Formula & Space group & System & Theory & Remark & Result \\
\hline
WPt & Pmma & - & DFT-PBEsol & - & θ_D from elastic constants 377.0 K \\
O₈SiTiZr₂ & Cmm2 & - & G0W0+BSE & - & binding energy E_bind of the lowest momentum-direct exciton 0.802 eV; index of refraction at 589 nm (excitons included) 2.179 \\
VMo2N3 & R32 & - & PET-OMAD-S (machine-learned potential) & - & modulus of rigidity (Hill average) 157.4 GPa; VRH-averaged elastic modulus E 407.3 GPa; max. Γ phonon freq. (computed cell) 568.2 1/cm; MoN–VN mixing energy (P6̄m2 endmembers as reference) -35.20 meV per atom; ν (Hill average) 0.294; v_L (polycrystal) 8.017 km s⁻¹ \\
MoSi2-type AlCr₂ & - & Ni dopant on an Al site (Ni_Al), Ni doping level: 20% & GAM & - & DOS near E_F (about ±0.4 eV) 0.978 states/eV per atom \\
Cu₈Ga₇O₁₆Sb & C2/m & - & r2SCANh & - & computed VBM–CBM gap 2.22 eV \\
In₂MgSe₄ & R3̄m & holes & r2SCAN + SOC & The undoped crystal's own electrons and holes change the coefficient by 10 μV/K or more up to 10¹⁹ per cm³ at 900 K, and the second set's often at heavier doping and lower temperature too. Those values, of which some even have their sign reversed, hang on the gap, and on giving electrons and holes the same relaxation time. r2SCAN usually makes a gap too narrow. HSE06 gives these bands a gap of 1.17 eV & thermopower at 300 K for a doping level of 1e+18 cm⁻³ 526 uV/K; thermopower at 300 K for a doping level of 1e+19 cm⁻³ 330 uV/K; thermopower at 300 K for a doping level of 1e+20 cm⁻³ 156 uV/K; thermopower at 300 K for a doping level of 1e+21 cm⁻³ 81 uV/K \\
YIn & P4/mmm & - & DFT-r2SCAN & - & computed VBM–CBM gap 0.00 eV \\
CuNi₃ & Pm3̄m & - & DFT-r2SCAN & - & site magnetic moment (max.) 0.62 μB; magnetization 0.47 T; magnitude of the spin polarization at the Fermi level 62 %; E(lowest non-FM order) − E(FM) 52 meV per magnetic atom \\
Ba₂CoCu₂O₂S₂ & I4/mmm & external pressure of 12 GPa & PBEsol+SOC & - & net magnetic moment μ 0.19 μB per atom \\
In₂Sn₇(101̄1) slab & P3̄1m & 8.5 Å thin film & DFT-PBEsol & - & average nearest-neighbor distance ⟨d_NN⟩ 3.088 Å; distance between the top and bottom atomic planes of the slab 6.697 Å; smallest interatomic separation 3.010 Å \\
BrLi₆O₅P & F4̄3m & - & DFT-r2SCAN & - & maximum Pockels coefficient r_max 1.87 pm/V; maximum electro-optic figure of merit n³r 8.44 pm/V; largest electro-optic n³r normalised to the permittivity along the field 0.90 pm/V; refractive index n 1.653 \\
CoMn₅O₁₂ & C2/m & - & r2SCAN+U+rVV10 & - & E_above_hull 97 meV per atom; mass density 4.68 g/cm^3 \\
BaFMgP & P4/nmm & T = 600 K & DFT-r2SCAN & - & median mean free path (MFP) of heat-conducting phonons 9.1 nm; median phonon group velocity (heat-carrying modes) 2.3 km s⁻¹; median heat-carrier lifetime 5.1 ps \\
PdGeTe4 & P2/m & - & r2SCAN+rVV10 & metallic, and in good metals electrons carry most of the heat & B/G 2.36; P-wave velocity V_P 3.70 km s⁻¹; transverse sound velocity 1.92 km s⁻¹; average elastic wave velocity v_m 2.15 km s⁻¹; Debye characteristic temperature 218 K; κ_min 0.48 W/mK \\
HfO₄Si & I4₁/amd & pair made of antisite Si on the Hf sublattice and a La dopant on a Hf site (Si_Hf–La_Hf) & DFT-HSE06 & the host may rearrange around Si_Hf(+2) & binding energy (La_Hf⁰ + Si_Hf⁺² -> (La_Hf-Si_Hf)⁺², positive means attraction) 0.79 eV \\
AlLi₃N₂ & Ia3̄ & self-localized electron & DFT-r2SCAN & no self-trapped carrier was found & self-trapping energy E_ST 0.00 eV \\
Ag₃PSe₄ & I4̄2m & - & r2SCAN + SOC & The undoped crystal's own electrons and holes change the coefficient by 10 μV/K or more up to 10¹⁸ per cm³ at 600 K and up to 10¹⁹ at 900 K, and the second set's often at heavier doping and lower temperature too. Those values, of which some even have their sign reversed, hang on the gap, and on giving electrons and holes the same relaxation time. r2SCAN usually makes a gap too narrow. HSE06 gives these bands a gap of 1.29 eV & intrinsic electrical conductivity divided by the relaxation time at 600 K 0.016 ×10¹⁸ per Ω m s; intrinsic electrical conductivity divided by the relaxation time at 900 K 0.22 ×10¹⁸ per Ω m s \\
GdRe₄Si₂ & Pnnm & - & DFT-r2SCAN & - & avg. Bader charge (Gd) 1.60 e; avg. Bader charge (Re) -0.40 e; avg. Bader charge (Si) 0.01 e \\
MgO₆Sr₂Te & C2/m & Sb dopant on a Te site (Sb_Te), at the allowed chemical potentials that minimize its formation energy & r2SCAN with HSE06 band edges & further charges may be stable & energy of formation for net charge +1 with the electron chemical potential at the VBM 1.06 eV; energy of formation for net charge 0 with the electron chemical potential at the VBM 0.73 eV; energy of formation for net charge -1 with the electron chemical potential at the VBM 1.88 eV \\
ScSe & P63/mmc & - & DFT-r2SCAN & - & absorptive part of the interband relative permittivity at 0.5 eV 68; absorptive part of the interband relative permittivity at 0.75 eV 55; absorptive part of the interband relative permittivity at 1 eV 31; absorptive part of the interband relative permittivity at 1.25 eV 22; absorptive part of the interband relative permittivity at 1.5 eV 14; absorptive part of the interband relative permittivity at 2 eV 5.5 \\
Ge₂La₂Mg & P4/mbm & - & DFT-r2SCAN & - & elastic constant C11 92.2 GPa; elastic constant C12 41.6 GPa; elastic constant C13 48.0 GPa; elastic constant C33 121 GPa; elastic constant C44 64.6 GPa; elastic constant C66 55.3 GPa \\
HfNb₃Ti & Cmcm & - & DFT-r2SCAN & - & mean Hf Bader volume 17.5 Å^3; mean Ti Bader volume 12.7 Å^3; mean Nb Bader volume 21.0 Å^3 \\
TiRuRh6 & P4/mmm & - & DFT-r2SCAN & metallic, and in good metals electrons carry most of the heat & B/G 1.75; P-wave velocity V_P 6.41 km s⁻¹; transverse sound velocity 3.65 km s⁻¹; average elastic wave velocity v_m 4.06 km s⁻¹; Debye characteristic temperature 503 K; κ_min 1.3 W/mK \\
Co₅Sc₁₂Sn & Immm & - & DFT-r2SCAN & - & avg. Bader charge (Co) -2.20 e; avg. Bader charge (Sn) -2.44 e \\